* orthorhombic GeS (Cmcm): r2SCAN+rVV10 shifted to the HSE06 gap calculated onset above band gap 0.70 eV, onset of direct absorption at 10 per μm 1.86 eV, direct absorption at 589 nm 29 per μm, efficiency of an ideal solar cell 0.5 μm thick by direct absorption 13.8 %
* orthorhombic Ga2P4Sr3 (Pnnm): r2SCAN+rVV10 shifted to the HSE06 gap calculated onset above band gap 0.27 eV, onset of direct absorption at 10 per μm 2.84 eV, direct absorption at 589 nm 5.1 per μm, efficiency of an ideal solar cell 0.5 μm thick by direct absorption 27.0 %
* rhombohedral Br6NpPb (R-3): r2SCAN+rVV10 shifted to the HSE06 gap calculated onset above band gap 0.17 eV, onset of direct absorption at 10 per μm 3.54 eV, direct absorption at 589 nm 0.00 per μm, efficiency of an ideal solar cell 0.5 μm thick by direct absorption 7.9 %
* TlAlOS (Pca21): r2SCAN+rVV10 shifted to the HSE06 gap calculated onset above band gap 1.00 eV, onset of direct absorption at 10 per μm 3.46 eV, direct absorption at 589 nm 0.00 per μm, efficiency of an ideal solar cell 0.5 μm thick by direct absorption 5.9 %